First-principles data

| Compound | Space group | Functional | Result |
|---|---|---|---|
| Ra2YPtO6 | #225 | r2SCAN | unit cell volume 603.6 Å³; number of formula units Z 4 |
| Y8P3S4 | R-3m | r2SCAN | unit cell volume (hexagonal axes) 1036 Å³; number of formula units Z 3 |
| Nd2AlGaO6 | #148 | PBEsol | unit cell volume (hexagonal axes, 30 atoms) 326.4 Å³; volume per atom 10.88 Å³ |
| Ag4NiCo2MnO8 | #10 | r2SCAN+U | unit cell volume (Z = 1) 181.1 Å³; volume per atom 11.32 Å³ |
| Sc2Ti2O7 | #12 | rigid-ion Morse (force field) | unit cell volume 290.7 Å³; number of formula units Z 2 |
| TaVSe5 | #12 | PET-MAD-S 1.6 (machine-learned potential) | unit cell volume 886.6 Å³; number of formula units Z 4 |
| Mn2FeHf3Sb6 | #162 | SevenNet-0 (machine-learned potential) | unit cell volume (12 atoms) 269.1 Å³ |
| Rb2PuSe3 | C2/m | r2SCAN+rVV10 | unit cell volume 791.5 Å³; number of atoms in the cell 24 |